## ordered Hf₀.₅Zr₁.₅C (P3̄m1), dilute P impurity
DFT-r2SCAN results
solution energy of P on the C site: -2.44 eV
C-site substitutional solution enthalpy of P at solute saturation: 1.32 eV
ΔV per P-for-C substitution: 8.2 Å³